Ba2YZrO6 (#12) by r2SCAN → ΔE_f -3.3 eV/atom
HfPtSn (#216) by PET-OMat (a learned potential that was trained on PBE), at its own relaxed structure and not DFT's → ΔE_f -1.0 eV/atom
InYAl4 (P-3m1) by SCAN → ΔE_f -0.3 eV/atom
NaCaCdP (F-43m) by r2SCAN → ΔE_f -0.5 eV/atom
In3As2P (#44) by r2SCAN+rVV10 → ΔE_f -0.4 eV/atom
WPt2Ni (#47) by SOGGA → ΔE_f -0.3 eV/atom
SrGaO2Cl (C2/m) by r2SCAN → ΔE_f -2.6 eV/atom
Ag2AuTe5 (#12) by r2SCAN+rVV10 → ΔE_f 0.0 eV/atom
mixed-valence perovskite CsAuBr3 by PBE0 → ΔE_f -1.0 eV/atom
Sc2MgPd3 (#123) by r2SCAN → ΔE_f -0.9 eV/atom
RhV2Se4 (#12) by r2SCAN → ΔE_f -0.8 eV/atom
Rb5KO2Te (#123) by SevenNet-l3i5 (machine-learned potential) → ΔE_f -1.0 eV/atom